Simulation summary

ZnFeMn6N2 in P4/mmm by r2SCAN+SOC => orbital moments (spins along c, N) -0.003 μB, orbital moments (spins along a, N) 0.000 μB
CoFeTi4 in P4/mmm by r2SCAN+SOC => orbital moments (spins along c, Co) 0.038 μB, orbital moments (spins along a, Co) 0.037 μB
FeV3S6 in R-3 by r2SCAN+SOC => orbital moments (spins along c, Fe) 0.051 μB
Zn8Au2Mn in Immm by r2SCAN+SOC => orbital moments (spins along a, Au) 0.000 μB, orbital moments (spins along b, Au) -0.005 μB
MnZrScSi2 in C2/m by r2SCAN+SOC => orbital moments (spins along b, Zr) -0.003 μB
Co2FeLa2 in Immm by r2SCAN+SOC => orbital moments (spins along a, Co) 0.056 μB
GaCuPtMn in F-43m by r2SCAN+SOC => orbital moments (spins along a, Mn) 0.018 μB, orbital moments (spins along a, Pt) 0.023 μB
AgFeSe2O8 in C2/m by r2SCAN+SOC => orbital moments (spins along [−0.75 −0.11 1], Ag) 0.005 μB
ScMn6P4 in P-6m2 by r2SCAN+SOC => orbital moments (spins along a, Sc) 0.001 μB
NiNbGe2 in P4/nmm by r2SCAN+SOC => orbital moments (spins along c, Ni) 0.035 μB, orbital moments (spins along a, Ni) 0.021 μB
CuCo2Sc2 in P4/mbm by r2SCAN+SOC => orbital moments (spins along c, Sc) -0.003 μB, orbital moments (spins along c, Co) 0.048 μB, orbital moments (spins along a, Sc) -0.003 μB, orbital moments (spins along a, Co) 0.055 μB
VBaF4 in Cmcm by r2SCAN+SOC => orbital moments (spins along c, V) -0.025 μB
Ni3Co2Fe3 in Immm by r2SCAN+SOC => orbital moments (spins along c, Co) 0.078 μB
Al8Ir4V3 in Pm-3m by r2SCAN+SOC => orbital moments (spins along a, V) 0.028 μB
Rh7Ni2 in P-31m by r2SCAN+SOC => orbital moments (spins along c, Ni) 0.060 μB, orbital moments (spins along [1 −1 0], Ni) 0.053 μB
Ta2CoS5 in Cmcm by r2SCAN+SOC => orbital moments (spins along a, Co) 0.071 μB, orbital moments (spins along a, Ta) -0.020 μB, orbital moments (spins along b, Co) 0.074 μB
Pt2MnTe6 in C2/m by r2SCAN+SOC => orbital moments (spins along [−0.59 0 1], Mn) 0.051 μB, orbital moments (spins along b, Mn) 0.035 μB
VMnGe in Pnma by r2SCAN+SOC => orbital moments (spins along a, V) -0.025 μB, orbital moments (spins along b, V) -0.020 μB
RuCr2Nb3 in P4/mmm by r2SCAN+SOC => orbital moments (spins along c, Ru) 0.005 μB, orbital moments (spins along a, Ru) 0.005 μB
Ni3Cu3S8 in R-3m by r2SCAN+SOC => orbital moments (spins along a, Ni) 0.022 μB
Pd2Co in Immm by r2SCAN+SOC => orbital moments (spins along b, Co) 0.093 μB, orbital moments (spins along c, Co) 0.090 μB
Ti3CoNi2 in P4/mmm by r2SCAN+SOC => orbital moments (spins along c, Co) 0.038 μB, orbital moments (spins along a, Co) 0.039 μB, orbital moments (spins along a, Ni) 0.004 μB
CrMgP2O7 in P-1 by r2SCAN+SOC => orbital moments (spins along [−0.03 −0.49 1], Cr) -0.033 μB
MnSc3B7 in Cmcm by r2SCAN+SOC => orbital moments (spins along b, Mn) -0.005 μB